Calculated properties

[r2SCAN meta-GGA] Cu2(OH)3Cl (C2/m): electron density of states mass = 1.9 m_e, effective density of conduction states at 300 K = 6.8e+19 per cm³, distance to the next conduction band of its spin = 0.55 eV, distance to the conduction bottom of the other spin = 0.11 eV, hole mass = 3.2 m_e, hole density of states mass = 2.0 m_e
[r2SCAN meta-GGA] Y-Rh-Pt compound Y5Rh4Pt (P4/mmm): interband ε2 (3 eV) = 8.3, interband ε2 (5 eV) = 8.8
[r2SCAN+rVV10 with HSE06 band edges] Si3Ge(110) [diamond structure (100)] on top of ZnO(11-20): valence offset (film less substrate) = 2.18 eV, conduction offset (film less substrate) = 0.49 eV
[r2SCAN + SOC] CsMnN2 (Cmce): orbital moments (spins along a, Mn) = -0.009 μB, orbital moments (spins along b, Mn) = -0.009 μB
[r2SCAN+rVV10] amorphous Zr93Hf7 oxide (remark: a learned potential made the glass): mean Born charge (Hf) = 5.02 e, mean Born charge (O) = -2.59 e, mean Born charge (Zr) = 5.19 e
[GW (G0W0 from PBEsol)] Mg2SnCdSe4 (C2/m), +0.75% biaxial strain in the (010) plane: theoretical smallest direct gap = 2.086 eV
[r2SCAN+rVV10] BaIn2Te2Se2 (Cccm): percent change of axes for 1 percent of volume (a) = 0.19, percent change of axes for 1 percent of volume (b) = 0.42, percent change of axes for 1 percent of volume (c) = 0.39
[HSE06 + SOC] Cu2CdSnSe2S2 (Fmm2), mobile electrons: Seebeck coefficient at 900 K (doping 1e+18 per cm³) = -374 μV/K, Seebeck coefficient at 900 K (doping 1e+19 per cm³) = -200 μV/K, Seebeck coefficient at 900 K (doping 1e+20 per cm³) = -82 μV/K
[r2SCAN meta-GGA] Sr-Ag-Ga-Al compound SrAg2GaAl (Imm2): volume = 22.1 Å³/atom
[r2SCAN meta-GGA] YCoSi (yttrium cobalt silicide) (P4/nmm): bulk modulus = 96 GPa
[MS-B86bl] Pd5S2 (palladium sulfide) (P-1), neutral missing Pd atom (v(Pd)) (3-fold site), 28-atom cell, S-rich (remark: doubtful: it includes the strain energy of another functional's geometry): defect formation energy = 0.23 eV
[r2SCAN+U+rVV10] KNaWBr6 (potassium sodium tungsten bromide) (P-31c): other spins edge below the valence band top = 0.62 eV, other spins edge above the conduction band bottom = 1.12 eV